Simulation summary

* MgIn$_{3}$ [#221]: vdW-DF-cx cell volume V 98.32 Å³, number of atoms in the cell 4
* scandium tantalate [#119]: DFT (PBEsol) cell volume V (Z = 2) 157.4 Å³
* Li2BaP2 [I4/mmm]: DFT (r2SCAN) cell volume V (10 atoms) 199.9 Å³
* CaHf$_{15}$O$_{31}$ [#1]: DFT (r2SCAN) cell volume V (47 atoms) 565.4 Å³
* LaPtCuGa2 [P4/nmm]: DFT (r2SCAN) cell volume V (Z = 2) 186.3 Å³
* La$_{3}$HgO$_{2}$ [#71]: DFT (r2SCAN) cell volume V (12 atoms) 280.2 Å³
* Zr$_{2}$Fe$_{7}$ [#12]: DFT (r2SCAN) cell volume V 252.2 Å³, number of atoms in the cell 18
* In$_{6}$AlGa$_{3}$P$_{10}$ [#6]: GFN1-xTB (tight binding) cell volume V 489.9 Å³, number of atoms in the cell 20, volume per atom 24.49 Å³